Computed values

Task: estimate the r2SCAN+U result for BiCoF5 [C2/c].
Answer: magnetic moment per atom 0.00 μB per atom